Task: estimate the r2SCAN+D3(BJ) result for fergusonite LuNbO4 (C2/c) (remark: doubtful: it includes the strain energy of another functional's geometry).
Answer: ΔEf -3.46 eV/atom

Task: estimate the DFT (PBEsol) result for Mg5CdO6 (P2/m).
Answer: ΔEf -2.49 eV/atom

Q: What does r2SCAN+U give for Sr2NiWO6 (I4/m)?
A: The ΔEf is -2.63 eV/atom.

Q: What does DFT (r2SCAN) give for Sc2ZrZn8 (No. 71)?
A: The ΔEf is -0.30 eV/atom.

Task: estimate the DFT (PBEsol) result for Au7Ag6 (R-3m).
Answer: ΔEf 0.05 eV/atom

Task: estimate the DFT (PBEsol) result for BaRhO6Br (No. 149) (remark: doubtful: two programs disagree under PBEsol).
Answer: ΔEf -0.99 eV/atom

Q: What does hybrid DFT (HSE06) give for Mg2Sc2Pd5Pt7 (I-42m)?
A: The ΔEf is -0.89 eV/atom.

Q: What does rMS-RPBEl give for Y2AlC (No. 166) (remark: doubtful: it includes the strain energy of another functional's geometry)?
A: The ΔEf is -0.32 eV/atom.